Computed values

Task: estimate the GGA-PBEsol result for ZrHg3 [Pm-3m].
Answer: logarithmic average phonon frequency ω_log 8.8 meV, intrinsic London penetration depth 53 nm, ξ_0 (clean limit) 418 nm, Fermi-surface variation of the superconducting energy gap Δ 55 %, electron–phonon coupling constant times mean square phonon energy 64 meV² and J_d (clean limit) 8 MA/cm²

Q: What does GGA-PBEsol give for tetragonal Nb5 Zn1 Zr2 [P4/mmm]?
A: The logarithmic average phonon frequency ω_log is 13.7 meV, the intrinsic London penetration depth is 54 nm, the ξ_0 (clean limit) is 27 nm, the Fermi-surface variation of the superconducting energy gap Δ is 32 % and the electron–phonon coupling constant times mean square phonon energy is 279 meV².

Task: estimate the GGA-PBEsol result for hexagonal Au1 Ca1 P1 [P6_3/mmc].
Answer: logarithmic average phonon frequency ω_log 12.9 meV and electron–phonon coupling constant times mean square phonon energy 54 meV²

Q: What does GGA-PBEsol give for SrAlSi [P-6m2]?
A: The logarithmic average phonon frequency ω_log is 12.9 meV, the intrinsic London penetration depth is 65 nm, the ξ_0 (clean limit) is 100 nm, the Fermi-surface variation of the superconducting energy gap Δ is 55 % and the electron–phonon coupling constant times mean square phonon energy is 221 meV².

Q: What does GGA-PBEsol give for cubic Ge1 Li1 Ru1 Sc1 [F-43m]?
A: The logarithmic average phonon frequency ω_log is 16.1 meV, the intrinsic London penetration depth is 53 nm, the ξ_0 (clean limit) is 100 nm, the Fermi-surface variation of the superconducting energy gap Δ is 21 % and the electron–phonon coupling constant times mean square phonon energy is 256 meV².

Q: What does GGA-PBEsol give for tetragonal Ba1 Hg1 Sr1 [I4mm]?
A: The logarithmic average phonon frequency ω_log is 6.4 meV and the electron–phonon coupling constant times mean square phonon energy is 20 meV².